r²SCAN predicts that the (211) surface plane of Sn₂AgSc (P4/mmm) has a specific surface energy of 0.70 J m-2.
r²SCAN gives the (101) surface plane of Fe₂GdB₂ (I4/mmm) (10.0 Å thick film) (remark: doubtful: this method may have relaxed the cell to another structure than the given one) a specific surface energy of 2.22 J m-2.